First-principles data

Q: What does band alignment (HSE06, as a correction to r2SCAN) give for the (01-12) surface of InAlF6 [R-3] (against: InP)?
A: The conduction-band discontinuity ΔEC with respect to InP (HSE06 hybrid functional) is -0.52 eV, the hole barrier height Φh from InP (HSE06) is 6.91 eV and the lowest carrier injection barrier from InP calculated with the HSE06 hybrid functional is -0.52 eV.